With diffusion Monte Carlo on cohesion (with LDA's fixed nodes), we obtain for AgGa3As2Se2 (space group P-4m2) an atomisation energy per atom calculated with diffusion QMC of 3.32 eV atom⁻¹. Calculations on MgAlON (space group Pca2_1) with diffusion Monte Carlo on cohesion (with LDA's fixed nodes) yield an atomisation energy per atom calculated with diffusion QMC of 5.45 eV atom⁻¹. Calculations on AlAsO4 (space group P3_121) with diffusion Monte Carlo on cohesion (with LDA's fixed nodes) yield an atomisation energy per atom calculated with diffusion QMC of 5.20 eV atom⁻¹.